Simulation summary

| compound | symmetry | functional | remark | result |
|---|---|---|---|---|
| Mg3ZnSe4 | P-43m | PET-OMat-S (machine-learned potential) | - | unit cell volume (8 atoms) 209.1 Å³ |
| Zn2MgCd3Se5Te | Cm | hybrid DFT (HSE06) | - | unit cell volume 660.1 Å³; number of atoms in the cell 24 |
| AlNbReO6 | Cmmm | DFT (r2SCAN) | - | conventional cell volume 378.4 Å³; number of formula units Z 4 |
| hcp zinc | - | PBE+D3(BJ) | - | volume of the unit cell 28.74 Å³; number of atoms in the cell 2 |
| Ni3Hf | R-3m | DFT-PBEsol | - | volume of the conventional unit cell (hexagonal axes, 36 atoms) 447.7 Å³; volume per atom 12.44 Å³ |
| B-tantalum pentoxide | - | DFT-PBEsol | - | unit cell volume 335.9 Å³; number of formula units Z 4; volume per atom 12.00 Å³ |
| Cu2LiBa | R3m | WC | - | volume of the unit cell (hexagonal axes, 12 atoms) 263.3 Å³; volume per atom 21.95 Å³ |
| ScBeKTe3 | Cmcm | r2SCAN+rVV10 | - | volume of the conventional unit cell 702.5 Å³; number of formula units Z 4 |
| Ba6Al4B14O33 | P-1 | r2SCAN+D4 | - | volume of the conventional unit cell (114 atoms) 1417 Å³ |
| Li3Fe2O5 | P-1 | r2SCAN+U | - | unit-cell volume (Z = 2) 170.4 Å³ |
| hafnium diselenide (HfSe2) | P6_3mc | DFT-PBE | - | unit cell volume 177.5 Å³; number of atoms in the cell 6 |
| CoAg | P21/m | MACE-MPA-0 (machine-learned potential) | doubtful | unit cell volume 58.42 Å³; number of formula units Z 2; volume per atom 14.60 Å³ |
| LuPd3B | Pm-3m | DFT-PBEsol | doubtful | unit cell volume (Z = 1) 75.61 Å³; volume per atom 15.12 Å³ |
| ZnPt3La2Sb4 | P-4m2 | DFT (r2SCAN) | - | unit cell volume 231.8 Å³; number of formula units Z 1; volume per atom 23.18 Å³ |
| K2NiF4-type ZrBa2O4 | - | rigid-ion Morse (force field) | - | conventional cell volume 238.5 Å³; number of formula units Z 2 |
| AgBa2 | P-3m1 | DFT-PBEsol | - | unit cell volume (Z = 1) 146.0 Å³; volume per atom 48.67 Å³ |
| Mn2MgB2 | Cmmm | DFT-PBEsol | - | unit cell volume 96.80 Å³; number of atoms in the cell 10 |
| AlInSrGe2 | P3m1 | DFT-PBEsol | - | volume of the conventional unit cell (Z = 1) 122.1 Å³ |
| CaCu5-type Co5Y | - | DFT-PBEsol | - | conventional cell volume 78.64 Å³; number of formula units Z 1 |
| rock-salt barium sulfide | Fm-3m | DFT (r2SCAN) | - | unit cell volume 264.8 Å³; number of atoms in the cell 8 |
| ZnTe | P6222 | DFT (r2SCAN) | - | unit cell volume 155.5 Å³; number of formula units Z 3 |
| potassium trifluoroargentate(II) (KAgF3) | Pnma | hybrid DFT (HSE06) | - | unit cell volume (20 atoms) 336.6 Å³ |
| ordered Ga0.5Al0.5As0.25P0.75 | Fmm2 | PET-OMat-S (machine-learned potential) | - | unit cell volume (32 atoms) 688.6 Å³ |
| AuBa | P6_3/mmc | PET-OMAD-S (machine-learned potential) | - | unit cell volume (4 atoms) 133.2 Å³ |
| RaAg6Se4 | I4/mmm | DFT (r2SCAN) | - | unit-cell volume 521.8 Å³; number of formula units Z 2 |
| ordered K0.5Li0.5HS | P-4m2 | DFT (r2SCAN) | - | volume of the conventional unit cell 123.4 Å³; number of atoms in the cell 6 |
| PdCuK2Cl6 | P2_1/m | r2SCAN+rVV10 | - | unit cell volume 594.0 Å³; number of atoms in the cell 20 |
| strontium hafnate (SrHfO3) | Cmcm | MACE-MPA-0 (machine-learned potential) | - | volume of the unit cell 274.7 Å³; number of formula units Z 4 |
| CaMg9Co2 | P6/mmm | DFT-PBE | - | unit cell volume 270.0 Å³; number of formula units Z 1 |
| WCu2O4 | Fmm2 | r2SCANh | - | cell volume (28 atoms) 366.8 Å³ |
| CsRbAgBi | P21/m | DFT-PBEsol | - | conventional cell volume 320.8 Å³; number of atoms in the cell 8 |
| Ag2Zr | I4/mmm | DFT-PBEsol | - | unit cell volume (Z = 2) 109.8 Å³ |